1. LiYRuH6 (space group F-43m): r2SCAN + SOC spin-orbit split-off energy 0.15 eV, valence-band spin splitting 70 meV, conduction band spin-splitting energy 0.00 meV, conduction band spin splitting parameter α_c 0.06 eV Å
2. MgZn2S3 (space group Imm2): r2SCAN + SOC spin-orbit split-off energy 0.061 eV, valence-band spin splitting 0.00 meV, conduction band spin-splitting energy 0.00 meV
3. MgTiPt2Sb2 (space group I-42d): r2SCAN + SOC spin-orbit split-off energy 0.49 eV, valence-band spin splitting 32 meV, valence-band linear Rashba/Dresselhaus spin-splitting coefficient 0.38 eV Å, conduction band spin-splitting energy 0.00 meV
4. ordered Mg0.25Hg0.75Te (space group I-42m): r2SCAN + SOC spin-orbit split-off energy 0.76 eV, valence-band spin splitting 0.00 meV, conduction band spin-splitting energy 0.00 meV, conduction band spin splitting parameter α_c 0.11 eV Å
5. Sr3NF3 (space group Pm-3m): r2SCAN + SOC spin-orbit split-off energy 0.039 eV, valence-band spin splitting 0.00 meV, valence-band linear Rashba/Dresselhaus spin-splitting coefficient 0.00 eV Å, conduction band spin-splitting energy 0.00 meV, conduction band spin splitting parameter α_c 0.00 eV Å
6. RbLaS2 (space group R-3m): r2SCAN + SOC spin-orbit split-off energy 0.12 eV, valence-band spin splitting 0.00 meV, valence-band linear Rashba/Dresselhaus spin-splitting coefficient 0.00 eV Å, conduction band spin-splitting energy 0.00 meV, conduction band spin splitting parameter α_c 0.00 eV Å
7. double perovskite barium indium niobate: r2SCAN + SOC spin-orbit split-off energy 0.018 eV, valence-band spin splitting 0.00 meV, valence-band linear Rashba/Dresselhaus spin-splitting coefficient 0.00 eV Å, conduction band spin-splitting energy 0.00 meV, conduction band spin splitting parameter α_c 0.00 eV Å
8. KLi2PSe4 (space group I-42m): r2SCAN + SOC spin-orbit split-off energy 0.21 eV, valence-band spin splitting 10 meV, valence-band linear Rashba/Dresselhaus spin-splitting coefficient 0.23 eV Å, conduction band spin-splitting energy 0.00 meV
9. ordered NaBr0.25Cl0.75 (space group Pm-3m): r2SCAN + SOC spin-orbit split-off energy 0.27 eV, valence-band spin splitting 0.00 meV, valence-band linear Rashba/Dresselhaus spin-splitting coefficient 0.00 eV Å, conduction band spin-splitting energy 0.00 meV, conduction band spin splitting parameter α_c 0.00 eV Å